When Au4 Pb1 Sb4 Si1 [Amm2] is calculated with PBEsol, the unit cell volume (20 atoms) is 499.1 Å³ and the volume per atom is 24.95 Å³. We ran PBE on IrO2 [P42/mnm] and found that its unit cell volume is 65.75 Å³ and its number of formula units Z is 2. When SnSe2 [R-3m] is calculated with r2SCAN+D3(BJ), the unit cell volume (hexagonal axes, Z = 3) is 240.5 Å³. We ran PBEsol on C1 Ca1 N2 [R-3m] (remark: doubtful: it relaxed to a cell whose proportions differ from the given one's by over 8%) and found that its unit cell volume (hexagonal axes, 12 atoms) is 171.7 Å³. When BaZr2As2 [I4/mmm] is calculated with HSE06, the unit cell volume is 265.9 Å³, the number of atoms in the cell is 10 and the volume per atom is 26.59 Å³. When the La-Ni-Cu compound La3NiCu2 [Pnma] is calculated with r2SCAN, the unit cell volume (24 atoms) is 588.7 Å³. We ran PBEsol on lead aluminum titanium oxide (PbAl2TiO6) [P4/mmm] and found that its unit cell volume (10 atoms) is 100.1 Å³. We ran PET-MAD-S 1.6 (machine-learned potential) on the Sc-Ga compound Sc2Ga3 [Immm] and found that its unit cell volume (Z = 2) is 186.5 Å³. When Mg2Cd3S4Se [R3m] is calculated with PBEsol, the unit cell volume (hexagonal axes, 30 atoms) is 734.8 Å³. When copper tin chloride (Cu2SnCl6) [R3] is calculated with r2SCAN+D3(BJ), the unit cell volume (hexagonal axes) is 617.3 Å³, the number of atoms in the cell is 27 and the volume per atom is 22.86 Å³. We ran PBEsol on LaBiO2S [I4mm] and found that its unit cell volume is 181.1 Å³, its number of atoms in the cell is 10 and its volume per atom is 18.11 Å³. When tetragonal TlInSe2 [I4/mcm] is calculated with PBE, the unit cell volume is 477.0 Å³ and the number of formula units Z is 4. When scandium germanide (ScGe) [P2_1/m] is calculated with SOGGA, the unit cell volume is 73.83 Å³ and the number of formula units Z is 2. We ran r2SCAN+rVV10 on beta-LiGaO2 and found that its unit cell volume (Z = 4) is 169.6 Å³. When copper indium gallium telluride (Cu2InGaTe4) [Fmm2] is calculated with PBEsol, the unit cell volume is 899.6 Å³, the number of formula units Z is 4 and the volume per atom is 28.11 Å³. We ran HSE06 on H2 K1 O4 V1 [Fdd2] and found that its unit cell volume (64 atoms) is 890.9 Å³ and its volume per atom is 13.92 Å³.